Computed values

monoclinic Hg₃Zn₃Se₃STe₂ (Cm) by HSE06 => atomic volume 28 A^3/atom
hexagonal NbWRh₆ (P6̄m2) by r²SCAN => single-crystal elastic constant C11 497 GPa, single-crystal elastic constant C12 186 GPa, single-crystal elastic constant C13 182 GPa, single-crystal elastic constant C33 555 GPa, single-crystal elastic constant C44 125 GPa